DFT results

1. double perovskite Ba2InTaO6: r²SCAN shear modulus 89.2 GPa, Young's modulus 226 GPa, Poisson ratio 0.26, density 7.73 g/cm³, hydrostatic bulk modulus 160 GPa, universal anisotropy index 0.00
2. NbV2Fe3 intermetallic (P4/mmm): r²SCAN shear modulus 77.2 GPa, Young's modulus 194 GPa, Poisson ratio 0.25, density 7.54 g/cm³, hydrostatic bulk modulus 131 GPa, universal anisotropy index 0.02
3. Mg2ScTaO6 (magnesium scandium tantalum oxide) (R3): r²SCAN shear modulus 94.5 GPa, Young's modulus 240 GPa, Poisson ratio 0.27, density 5.61 g/cm³, hydrostatic bulk modulus 173 GPa, universal anisotropy index 0.07
4. ScAg5 intermetallic (C2/m): r²SCAN shear modulus 29 GPa, Young's modulus 79 GPa
5. MgTeO4 (Pnc2): r²SCAN shear modulus 94.2 GPa, Young's modulus 233 GPa, Poisson ratio 0.24, density 5.45 g/cm³, hydrostatic bulk modulus 148 GPa, universal anisotropy index 0.52
6. C10H8Br4Cu2S8 (P21/c): r²SCAN+rVV10 shear modulus 7.3 GPa, Young's modulus 19.1 GPa, Poisson ratio 0.30, density 2.76 g/cm³, hydrostatic bulk modulus 14.4 GPa, universal anisotropy index 2.4
7. K2CaYbBi2 intermetallic (P-4m2): r²SCAN+rVV10 shear modulus 9.9 GPa, Young's modulus 25.4 GPa, Poisson ratio 0.28, density 4.95 g/cm³, hydrostatic bulk modulus 19.1 GPa, universal anisotropy index 0.76
8. ScNi intermetallic (Pm-3m): r²SCAN shear modulus 48.9 GPa, Young's modulus 129 GPa, Poisson ratio 0.32, density 5.53 g/cm³, hydrostatic bulk modulus 117 GPa, universal anisotropy index 0.01
9. BiCoO3 (bismuth cobalt oxide) (Pnma): r²SCAN+U shear modulus 68.7 GPa, Young's modulus 181 GPa, Poisson ratio 0.32, density 8.90 g/cm³, hydrostatic bulk modulus 164 GPa, universal anisotropy index 0.21
10. Ti3TaNi12 (P-6m2): r²SCAN shear modulus 107 GPa, Young's modulus 276 GPa
11. Tutton salt K2Cu(SO4)2·6H2O: r²SCAN shear modulus 11.6 GPa, Young's modulus 30.6 GPa, Poisson ratio 0.31, density 2.27 g/cm³, hydrostatic bulk modulus 26.8 GPa, universal anisotropy index 0.47; vs experimental value: density 2.22 g/cm³ (298 K)
12. Sr2PdAu3Al4 intermetallic (P-4m2): r²SCAN shear modulus 28.5 GPa, Young's modulus 76.8 GPa, Poisson ratio 0.35, density 7.78 g/cm³, hydrostatic bulk modulus 83.2 GPa, universal anisotropy index 0.59
13. BaAuSi3 (barium gold silicide) (I4mm): r²SCAN shear modulus 54.1 GPa, Young's modulus 133 GPa, Poisson ratio 0.23, density 6.74 g/cm³, hydrostatic bulk modulus 80.3 GPa, universal anisotropy index 0.14
14. GdScO2 (gadolinium scandium oxide) (R-3m): r²SCAN shear modulus 56.7 GPa, Young's modulus 147 GPa, Poisson ratio 0.30, density 5.59 g/cm³, hydrostatic bulk modulus 116 GPa, universal anisotropy index 0.36
15. monoclinic InVO4 (C2/m): r²SCAN shear modulus 41 GPa, Young's modulus 113 GPa
16. PtHfTiO6 (P312): r²SCAN+U shear modulus 95 GPa, Young's modulus 251 GPa
17. MgMn6Sn6 intermetallic (P6/mmm): r²SCAN shear modulus 43.1 GPa, Young's modulus 105 GPa, Poisson ratio 0.22, density 7.14 g/cm³, hydrostatic bulk modulus 62.0 GPa, universal anisotropy index 0.11
18. TaFeGe (tantalum iron germanide) (Pnma): r²SCAN shear modulus 87 GPa, Young's modulus 225 GPa
19. ZrPtSn intermetallic (F-43m): r²SCAN shear modulus 71 GPa, Young's modulus 182 GPa
20. Sr2ScMoO6 (strontium scandium molybdenum oxide) (P21/c): r²SCAN+U shear modulus 80.8 GPa, Young's modulus 208 GPa, Poisson ratio 0.28, density 5.30 g/cm³, hydrostatic bulk modulus 160 GPa, universal anisotropy index 0.10
21. Sc2Rh6B (scandium rhodium boride) (Fm-3m): r²SCAN shear modulus 101 GPa, Young's modulus 261 GPa
22. ZrRhPtZn intermetallic (I-4m2): r²SCAN shear modulus 70.4 GPa, Young's modulus 188 GPa, Poisson ratio 0.34, density 12 g/cm³, hydrostatic bulk modulus 191 GPa, universal anisotropy index 0.97
23. AgAlGeTe4 (I-4): r²SCAN+rVV10 shear modulus 18.0 GPa, Young's modulus 45.9 GPa, Poisson ratio 0.27, density 5.51 g/cm³, hydrostatic bulk modulus 33.8 GPa, universal anisotropy index 0.98
24. TaRhCu4 (F-43m): r²SCAN shear modulus 89.2 GPa, Young's modulus 235 GPa, Poisson ratio 0.32, density 11.8 g/cm³, hydrostatic bulk modulus 216 GPa, universal anisotropy index 0.08
25. ErO(NO3) (Aem2): r²SCAN shear modulus 21 GPa, Young's modulus 51 GPa
26. Ca4RhZn (C2/c): r²SCAN shear modulus 12.3 GPa, Young's modulus 32.2 GPa, Poisson ratio 0.31, density 3.12 g/cm³, hydrostatic bulk modulus 28.2 GPa, universal anisotropy index 2.2
27. Sr4SbAs (P4/mmm): r²SCAN+rVV10 shear modulus 18.6 GPa, Young's modulus 47.1 GPa, Poisson ratio 0.27, density 4.16 g/cm³, hydrostatic bulk modulus 33.6 GPa, universal anisotropy index 0.89
28. Zr3NiCuAuAl3 (P-6): r²SCAN shear modulus 74.7 GPa, Young's modulus 191 GPa, Poisson ratio 0.28, density 7.33 g/cm³, hydrostatic bulk modulus 142 GPa, universal anisotropy index 0.66
29. Li3Al2CrO6 (lithium aluminum chromium oxide) (C2/m): r²SCAN+U shear modulus 106 GPa, Young's modulus 258 GPa
30. CrTiSe4 (chromium titanium selenide) (P2/m): r²SCAN+rVV10 shear modulus 15.7 GPa, Young's modulus 41.1 GPa, Poisson ratio 0.31, density 5.29 g/cm³, hydrostatic bulk modulus 31.4 GPa, universal anisotropy index 4.8
31. NaYMnWO6 (P21): r²SCAN+U shear modulus 62 GPa, Young's modulus 160 GPa
32. Sc3PdAl3Si2 (scandium palladium aluminum silicide) (P-62m): r²SCAN shear modulus 77.4 GPa, Young's modulus 190 GPa, Poisson ratio 0.22, density 4.09 g/cm³, hydrostatic bulk modulus 115 GPa, universal anisotropy index 0.23